Computed values

KMgPaTe3 (P21/m) | r2SCAN+rVV10 | abs(C_Q) for K: 0.722 MHz | highest nuclear quadrupole resonance frequency of potassium: 0.372 MHz
Ba₂Au₄AlSi₃ (P4̄m2, no. 115) | r2SCAN | abs(C_Q) for Al: 6.35 MHz | highest nuclear quadrupole resonance frequency of aluminum: 1.91 MHz
Th₂Ru₂Tl (Cmmm, no. 65) | r2SCAN | abs(C_Q) for Ru: 146 MHz | highest nuclear quadrupole resonance frequency of ruthenium: 43.3 MHz | EFG V_zz (Tl): -54.4 ×10²¹ V/m² | η_Q(Tl): 0.13
Sc₄Pd₂ZnAl (R3̄m, no. 166) | r2SCAN | abs(C_Q) for Zn: 2.86 MHz | highest nuclear quadrupole resonance frequency of zinc: 0.859 MHz | EFG V_zz (Al): -0.38 ×10²¹ V/m² | η_Q(Al): 0.00 | abs(C_Q) for Al: 1.34 MHz | highest nuclear quadrupole resonance frequency of aluminum: 0.403 MHz
Mg₂HfPd₉ (P4/mmm, no. 123) | r2SCAN | abs(C_Q) for Hf: 133 MHz | highest nuclear quadrupole resonance frequency of hafnium: 28.4 MHz
RbSb(SO4)2 (R32) | r2SCAN | abs(C_Q) for Sb: 47.4 MHz | highest nuclear quadrupole resonance frequency of antimony: 14.2 MHz | EFG V_zz (S): -2.87 ×10²¹ V/m² | η_Q(S): 0.00 | abs(C_Q) for S: 4.81 MHz | highest nuclear quadrupole resonance frequency of sulfur: 2.41 MHz
ScZn₂Al₂ (I4/mmm, no. 139) | r2SCAN | abs(C_Q) for Zn: 7.01 MHz | highest nuclear quadrupole resonance frequency of zinc: 2.10 MHz | EFG V_zz (Al): -0.69 ×10²¹ V/m² | η_Q(Al): 0.00 | abs(C_Q) for Al: 2.45 MHz | highest nuclear quadrupole resonance frequency of aluminum: 0.736 MHz
CeSc(BO3)2 (R-3) | r2SCAN+U | abs(C_Q) for B: 2.67 MHz | highest nuclear quadrupole resonance frequency of boron: 1.34 MHz | EFG V_zz (O): -5.32 ×10²¹ V/m² | η_Q(O): 0.91 | abs(C_Q) for O: 3.29 MHz | highest nuclear quadrupole resonance frequency of oxygen: 0.884 MHz
RbLaBe2F8 (R-3) | r2SCAN | abs(C_Q) for La: 1.46 MHz | highest nuclear quadrupole resonance frequency of lanthanum: 0.312 MHz | EFG V_zz (Be): -0.44 ×10²¹ V/m² | η_Q(Be): 0.00 | abs(C_Q) for Be: 0.566 MHz | highest nuclear quadrupole resonance frequency of beryllium: 0.283 MHz
Ba5IrIn (C2/c) | r2SCAN | abs(C_Q) for In: 66.1 MHz | highest nuclear quadrupole resonance frequency of indium: 11.0 MHz
BaY₂CoO₅ (Pnma, no. 62) | r2SCAN+U | abs(C_Q) for Co: 97.5 MHz | highest nuclear quadrupole resonance frequency of cobalt: 20.3 MHz
BaZnS₂ (Pnma, no. 62) | r2SCAN+rVV10 | abs(C_Q) for Zn: 18.7 MHz | highest nuclear quadrupole resonance frequency of zinc: 5.62 MHz